Calculated properties

With DFT-PBEsol, we obtain for VNiGa₂ (space group P4/mmm) a cell volume of 51.29 Å³ and a number of atoms in the cell of 4. With MACE-MPA-0 (machine-learned potential), we obtain for Ag₂PbBr₄ (space group C2/m) a cell volume V (14 atoms) of 492.1 Å³ and a volume per atom of 35.15 Å³. Calculations on RuNi₂Ge (space group Fm3̄m) with DFT-PBE yield a cell volume of 200.3 Å³ and a number of formula units Z of 4. Calculations on CaIrSi₃ (space group I4mm) with DFT-r2SCAN yield a volume of the unit cell (Z = 2) of 173.0 Å³. With DFT-r2SCAN, we obtain for Y₄GaSiN (space group Cmcm) a cell volume of 644.6 Å³, a number of atoms in the cell of 28 and a volume per atom of 23.02 Å³. Calculations on SrZrSe3 (space group Pnma) with DFT-r2SCAN yield a volume of the conventional unit cell of 537.8 Å³ and a number of atoms in the cell of 20. With DFT-PBEsol, we obtain for Sn₅SiO₃ (space group P2₁) a unit-cell volume (18 atoms) of 445.9 Å³ and a volume per atom of 24.77 Å³. Calculations on Ag₃PO₃ (space group R3c) with PBE+D3 yield a unit cell volume (hexagonal axes, Z = 6) of 580.6 Å³. With DFT-HSE06, we obtain for Sr8Cu16O15S (space group Fmm2) a unit cell volume of 2442 Å³ and a number of formula units Z of 4. With DFT-r2SCAN, we obtain for Gd₃ScS (space group Pm3̄m) a volume of the conventional unit cell of 152.7 Å³ and a number of formula units Z of 1. Calculations on PdCuNiSn (space group F4̄3m) with PET-OMat-S (machine-learned potential) yield a cell volume (16 atoms) of 236.1 Å³ and a volume per atom of 14.76 Å³. Calculations on Mg₆Zn₇ (space group R3̄m) with DFT-r2SCAN yield a volume of the conventional unit cell (hexagonal axes, 39 atoms) of 670.0 Å³. With DFT-PBEsol, we obtain for Li₂Ga (space group Cmcm) a unit cell volume of 179.5 Å³ and a number of atoms in the cell of 12. Calculations on AsTeS₂ (space group P1) with DFT-r2SCAN yield a unit cell volume of 260.0 Å³ and a number of formula units Z of 2. With PET-OMAD-S+D3(BJ) (machine-learned potential), we obtain for TlMgInI2Br4 (space group C2) a volume of the conventional unit cell of 589.3 Å³, a number of atoms in the cell of 18 and a volume per atom of 32.74 Å³. Calculations on Pt₂Al (space group Fm3̄m) with DFT-PBEsol yield a cell volume V of 190.8 Å³ and a number of atoms in the cell of 12.